r²SCAN predicts that MoRhPt6 (C2/m) has an elastic stiffness constant C46 of -0.5 GPa.
r²SCAN gives Ba₄Ca₂Sr (#166) an elastic stiffness constant C11 of 23.2 GPa, an elastic stiffness constant C12 of 5.5 GPa, an elastic stiffness constant C13 of 3.1 GPa, an elastic stiffness constant C33 of 27.5 GPa, an elastic stiffness constant C44 of 6.1 GPa and an elastic stiffness constant C14 of 3.9 GPa.